Formula & Symmetry & Theory & Remark & Net magnetic moment [μB/formula unit] \\
\hline
rutile vanadium dioxide & P4_2/mnm, no. 136 & GGA-PBEsol & - & 0.99 \\
cubic antiperovskite Ca3SbN & - & r²SCAN & - & 0.00 \\
Pb16MnZr15O48 & P1 & r²SCAN & the magnetic order is undecided & 3.00 \\
tetragonal YAgSb2 & P4/nmm, no. 129 & optB86b-vdW & - & 0.00 \\
rhombohedral LiCrCoIO6 & R3, no. 146 & HSE06 & another spin order may be lower & 3.0 \\
cubic CoIn & Pm-3m, no. 221 & r²SCAN+rVV10 & another spin order may be lower & 0.75 \\
trigonal Mg3Se2S & P-3m1, no. 164 & HSEsol & - & 0.00 \\
Fe12VO4(PO4)7 & P1 & r²SCAN+U & - & 0.00 \\